Al2Sb6Sr5 in Pnma was studied in r2SCAN+rVV10, where its distance between the nearest aluminum and antimony atoms equals 2.66 Å, its shortest Sb–Sb bond length equals 2.90 Å and its distance between the nearest strontium and antimony atoms equals 3.18 Å.
Substitutional Se on the Sb site (Se(Sb)) in RbSb2 in C2/m (site 4i at 0.43 0 0.18, in the growth that favours it most) was studied in r2SCAN+rVV10 with HSE06 band edges, where its defect formation energy with E_F halfway between the VBM and CBM equals 1.01 eV.
Within rVV10, Ag2AlInSe6Zn2 in P1 (remark: doubtful: it includes the strain energy of another functional's geometry) is found to have an enthalpy of formation of -0.52 eV atom⁻¹.
Valence-band holes in elpasolite Br6Cs2NaY was studied in HSE06 + SOC, where its max. power factor/τ (T = 300 K) equals 18 ×10¹⁰ W/(m K² s), its max. power factor/τ (T = 600 K) equals 33 ×10¹⁰ W/(m K² s) and its max. power factor/τ (T = 900 K) equals 39 ×10¹⁰ W/(m K² s).
Within PET-MAD-S 1.6 (machine-learned potential), InMgF3 in Pm-3m is found to have an atomic volume of 13.6 Å3/atom.
monoclinic wolframite scandium niobate (+1% biaxial strain in the (001) plane) was studied in HSE06+BSE, where its E_b (lowest direct exciton) equals 0.644 eV, its optical gap (lowest bright exciton) equals 4.620 eV and its real part of the complex refractive index at 589 nm with excitonic effects equals 2.345.
BaCo2O8P2 in R-3 was studied in r2SCAN+U, where its paramagnetic Curie temperature θ_p equals 33 K.
Within GW (G0W0@HSE06), BaSb2Zn2 in Pnma is found to have a calculated energy gap of 0.41 eV.
Experimentally, ZnO (adamantine, P63mc) has a band gap of 3.3 eV (300 K). rock-salt zinc(II) oxide in Fm-3m was studied in LDA, where its calculated energy gap equals 1.13 eV.
Within r2SCAN+rVV10, C28H20N2 in P-1 is found to have an atomic volume of 9.4 Å3/atom.
The H interstitial (H(i)) in Ba2LaNbO6 in C2/m (in the growth that favours it most) was studied in r2SCAN with HSE06 band edges, where its defect formation energy ΔH_D,q (q = +1, E_F = E_V) equals -1.84 eV and its defect formation energy ΔH_D,q (q = -1, E_F = E_V) equals 5.70 eV.
BaZrO3(100) [Pm-3m] grown on NbN(100) [Fm-3m] was studied in r2SCAN+rVV10 (remark: an idealized interface; this method failed its lab check), where its high-frequency (clamped-ion) inverse interface capacitance equals -2.7 m²/F and its added EOT (electronic response only) equals -0.9 Å.
BaAl2O4(0001) [P6322] grown on MoSe2(0001) [P63/mmc], fit 2 was studied in r2SCAN+rVV10, where its W_sep equals 0.440 J m-2, its smallest cross-interface atomic separation equals 2.73 Å and its dipole potential step across the interface equals 0.374 eV.
Bi2MgPd2Zr in I-42d (at 300 K) was studied in r2SCAN, where its frequency ω at which the normalized cumulative κ_L of 100 nm grains reaches 50% equals 45 cm^-1 and its frequency ω at which the normalized cumulative κ_L of 100 nm grains reaches 90% equals 83 cm^-1.
AuCu15Rh4 in P4/mmm was studied in r2SCAN, where its volume-normalised absorption cross-section of a small spherical particle in water over 400–700 nm equals 17 μm²/μm³ and its volume-normalised absorption cross-section of a small spherical particle in water over 700–1350 nm equals 4.4 μm²/μm³.
MgMoN2 in P63/mmc (+2% uniaxial strain along [0001]) was studied in PBEsol (remark: without LO-TO splitting), where its highest phonon wavenumber at q = 0 (without LO–TO splitting) equals 766 cm^-1.
Within r2SCAN+rVV10, C14H10BrN3O3S in P-1 is found to have an avg. Bader charge (C) of 0.19 e, an avg. Bader charge (H) of 0.18 e, an avg. Bader charge (O) of -0.73 e, an avg. Bader charge (N) of -0.75 e, an avg. Bader charge (S) of 0.04 e and an avg. Bader charge (Br) of -0.07 e.
CFeRu2Zr in P4/mmm was studied in r2SCAN, where its mean Bader basin volume V_Bader of Zr equals 12.7 Å³, its mean Bader basin volume V_Bader of Fe equals 11.6 Å³, its mean Bader basin volume V_Bader of Ru equals 16.4 Å³ and its mean Bader basin volume V_Bader of C equals 8.1 Å³.
Within r2SCAN, Y2ScAl2 in Immm is found to have a Re(ε) at 633 nm of -5.1 and an imaginary part of the dielectric constant at a wavelength of 633 nm of 14.
Within PBEsol, YNiSi in I41md is found to have an enthalpy of formation of -0.85 eV atom⁻¹.
FeO8RbSe2 in P321 was studied in r2SCAN+U, where its m_e* equals 40.00 m_e.
Within HSE06, HCl (hydrogen chloride) in I4mm (at 1.5 GPa) is found to have a calculated lowest direct bandgap of 6.858 eV.
A random alloy of Lu0.5Sc0.5VO4 in I41/amd was studied in r2SCAN, where its mean nearest-neighbour Lu–O distance equals 2.31 Å and its mean nearest-neighbour Sc–O distance equals 2.26 Å.
Within r2SCAN, P2SbZr5 in I4/mcm is found to have a distance between the nearest zirconium and phosphorus atoms of 2.65 Å and a distance between the nearest zirconium and antimony atoms of 3.00 Å.
Within r2SCAN, MgPdSc2 in P4/mmm is found to have a Sc 3d PDOS at E_F (states/eV/Sc atom) of 0.95 and a Pd 4d PDOS at E_F (states/eV/Pd atom) of 0.15.
ordered MgTe0.8S0.2 in P3m1 was studied in r2SCAN + SOC, where its valence-band spin splitting Δ_v equals 0.00 meV and its CB spin splitting equals 0.00 meV.
CsKCo2Br8 in P-1 was studied in HSE06, where its magnitude of the largest Co magnetic moment within atomic spheres equals 2.87 μB and its magnitude of the largest Br magnetic moment within atomic spheres equals 0.17 μB.
Within r2SCAN + SOC, valence-band holes in Pb4ZrTi3O12 (PZT 25/75) in I4mm is found to have a max. power factor/τ (T = 300 K) of 7.0 ×10¹⁰ W/(m K² s), a max. power factor/τ (T = 600 K) of 18 ×10¹⁰ W/(m K² s) and a max. power factor/τ (T = 900 K) of 32 ×10¹⁰ W/(m K² s).
Ir vacancy in Ir3Si5 in P21/c (site 4e at 0.05 0.25 0.26, in the growth that favours it most) was studied in r2SCAN with HSE06 band edges (remark: further charges may be stable), where its defect formation energy ΔH_D,q (q = 0, E_F = E_V) equals 2.68 eV, its defect formation energy ΔH_D,q (q = -1, E_F = E_V) equals 2.69 eV, its defect formation energy ΔH_D,q (q = -2, E_F = E_V) equals 4.09 eV and its defect formation energy ΔH_D,q (q = -3, E_F = E_V) equals 5.10 eV.
Within HSE06 + SOC, Sn2Se3S in P-1 is found to have an undoped thermopower at 600 K with ∇T along the direction of best electrical conduction of -451 μV K⁻¹, an undoped thermopower at 900 K with ∇T along the direction of best electrical conduction of -369 μV K⁻¹, a Seebeck coefficient S of the undoped material at 600 K along the axis of second-highest conductivity of -587 μV K⁻¹, a Seebeck coefficient S of the undoped material at 900 K along the axis of second-highest conductivity of -464 μV K⁻¹, a 600 K undoped thermopower along the axis of third-highest σ of -464 μV K⁻¹ and a 900 K undoped thermopower along the axis of third-highest σ of -327 μV K⁻¹.
Ag2Au5 in R-3m was studied in AM05, where its density of states within about 0.2 eV of the Fermi energy equals 0.271 states/eV per atom.
Within PBEsol, AlIn5P4Sb2 in P3m1 (+0.75% uniaxial strain along [1-100]) is found to have a lowest optical phonon frequency at Γ (imaginary shown as negative) of 24.43 cm^-1.